Task: estimate the r2SCAN result for Hf1 Pt1 Sr1 in P4/nmm.
Answer: G-modulus 26.1 GPa, Young's modulus 68.4 GPa, Poisson's ratio 0.31, density 9.40 g/cc, bulk modulus under hydrostatic loading 56.6 GPa and universal elastic anisotropy (AU) 0.56

Q: What does r2SCAN+rVV10 give for amorphous 43.9Al2O3·36ZrO2·20.1TiO2 (remark: a learned potential made the glass; this method failed its lab check; its conductivities tend to be low)?
A: The Allen–Feldman κ at 600 K is 1.46 W/mK.

Q: What does r2SCAN give for Cr2 Ir1 V8 in C2/m?
A: The energy width ΔE of the hyperbolic window is 0.00 eV and the average imaginary part of the interband relative permittivity (800–2500 nm) is 53.

Q: What does r2SCAN give for the (21-32) C1 Ge3 V5 surface in P6_3/mcm?
A: The WF is 4.2 eV.